Simulation summary

Within optB86b-vdW, Na6Mn2C2AsPO14 (Pm) is found to have a net magnetization of 0.4 μ_B/atom.
Within r²SCAN, the platinum silicide Pt8Si (Cmmm) is found to have a total solar absorptance of a smooth, flat surface of 28 %, a −ε_1/ε_2 at 633 nm of 0.77, an optical reflectivity at a wavelength of 633 nm of 71 %, a daylight transmittance at a film thickness of 10 nm of 22 %, a reflectivity difference ΔR between polarisations at λ = 633 nm of 4 points and an avg. imaginary dielectric constant from band-to-band transitions (800–2500 nm) of 50.5.
SnICl (Pnma) was studied in optB86b-vdW, where its calculated band-gap energy equals 2.3 eV.
Within r2SCAN+D4, (SOCl2)2(Cl2) (P-1) is found to have a volume per atom of 25 Å³ per atom.